First-principles data

We ran r2SCAN meta-GGA on YScRuIn [No. 99] (remark: metallic, and in good metals electrons carry most of the heat) and found that its K/G is 2.01, its longitudinal acoustic velocity is 4.69 km s⁻¹, its shear wave velocity is 2.57 km s⁻¹, its average elastic wave velocity vm is 2.86 km s⁻¹, its Debye temperature is 308 K and its lower limit of lattice thermal conductivity is 0.71 W/m-K.
When Chevrel-phase Mo3S4 is calculated with r2SCAN meta-GGA, the K/G is 2.42, the longitudinal acoustic velocity is 4.63 km s⁻¹, the shear wave velocity is 2.39 km s⁻¹, the average elastic wave velocity vm is 2.68 km s⁻¹, the Debye temperature is 297 K and the lower limit of lattice thermal conductivity is 0.73 W/m-K.
When BaMn2(P2O7)2 [No. 2] is calculated with r²SCAN+U, the K/G is 1.46, the longitudinal acoustic velocity is 5.77 km s⁻¹, the shear wave velocity is 3.45 km s⁻¹, the average elastic wave velocity vm is 3.82 km s⁻¹, the Debye temperature is 478 K and the lower limit of lattice thermal conductivity is 1.2 W/m-K.
When BaCa7 [Fm-3m] is calculated with r2SCAN meta-GGA (remark: metallic, and in good metals electrons carry most of the heat), the K/G is 1.74, the longitudinal acoustic velocity is 3.81 km s⁻¹, the shear wave velocity is 2.17 km s⁻¹, the average elastic wave velocity vm is 2.41 km s⁻¹, the Debye temperature is 201 K and the lower limit of lattice thermal conductivity is 0.35 W/m-K.